formula  symmetry  method  remark  result
zinc sulphate  I-4, No. 82  PBEsol+D3(BJ)  doubtful: it relaxed to a cell whose proportions differ from the given one's by over 8%  cell volume V 157.3 Å³; number of atoms in the cell 12
Na2PtI2Br4  P-1, No. 2  HSE06+D3(BJ)  -  cell volume V 258.8 Å³; number of atoms in the cell 9; volume per atom 28.76 Å³
intermetallic LaPd5In2  I4/mmm, No. 139  DFT (r2SCAN)  -  cell volume V 290.7 Å³; number of atoms in the cell 16; volume per atom 18.17 Å³
C2N4O4Te3  C2/c  r2SCAN+D3(BJ)  -  cell volume V (52 atoms) 912.9 Å³
half-Heusler LiGaSn  -  DFT (r2SCAN)  -  cell volume V 253.7 Å³; number of atoms in the cell 12; volume per atom 21.14 Å³
CuInAs2Se6  P31c  DFT (r2SCAN)  -  cell volume V (20 atoms) 531.2 Å³
cubic perovskite BTO  -  DFT (r2SCAN)  -  cell volume V (5 atoms) 63.70 Å³
intermetallic Nb3VMn2  P4/mmm, No. 123  DFT (r2SCAN)  -  cell volume V 88.14 Å³; number of atoms in the cell 6
hafnium nickel silicide (HfNi4Si2)  P4_2/mnm, No. 136  DFT (r2SCAN)  -  cell volume V 172.6 Å³; number of atoms in the cell 14; volume per atom 12.33 Å³
PbSi2O5  Pmn2_1, No. 31  DFT (r2SCAN)  -  cell volume V (16 atoms) 234.4 Å³
intermetallic LaYNiCu  Amm2, No. 38  DFT (PBEsol)  -  cell volume V 171.3 Å³; number of formula units Z 2
intermetallic Ta4W4Mo3  C2/m, No. 12  EAM (force field)  -  cell volume V (22 atoms) 363.2 Å³